crystal; symmetry; method; result
ZnAg2Ba; No. 166; r2SCAN meta-GGA; "mean Ba Bader volume 30.9 Å³; mean Ag Bader volume 26.8 Å³; mean Zn Bader volume 21.1 Å³"
K3YB2O6; No. 58; r2SCAN meta-GGA; "mean K Bader volume 19.2 Å³; mean Y Bader volume 12.3 Å³; mean B Bader volume 1.8 Å³; mean O Bader volume 17.1 Å³"
PtCaO3; No. 182; r2SCAN meta-GGA; "mean Ca Bader volume 12.1 Å³; mean Pt Bader volume 13.3 Å³; mean O Bader volume 14.4 Å³"
CaMg3Pd; Cmmm; r2SCAN meta-GGA; "mean Ca Bader volume 16.8 Å³; mean Mg Bader volume 16.9 Å³; mean Pd Bader volume 49.0 Å³"
Cu5Bi2B4O14; No. 2; r2SCAN meta-GGA; "mean Bi Bader volume 22.3 Å³; mean Cu Bader volume 10.1 Å³; mean B Bader volume 1.6 Å³; mean O Bader volume 13.8 Å³"
In6Mn6Y; No. 44; r2SCAN meta-GGA; "mean Y Bader volume 17.2 Å³; mean Mn Bader volume 15.7 Å³; mean In Bader volume 23.8 Å³"
Rh4RuV; No. 65; r2SCAN meta-GGA; "mean V Bader volume 8.9 Å³; mean Ru Bader volume 14.2 Å³; mean Rh Bader volume 14.5 Å³"
Eu3Ge5; No. 63; r2SCAN meta-GGA; "mean Eu Bader volume 20.5 Å³; mean Ge Bader volume 25.0 Å³"